{"formula": "tetragonal Cs2MnF2Cl4", "sg": "I4/mmm, #139", "xc": "PBEsol", "unit cell volume (Z = 2) [Å³]": 482.0}
{"formula": "TaSeBr", "sg": "C2/m", "xc": "r2SCAN", "cell volume [Å³]": 914.8, "number of formula units Z": 12}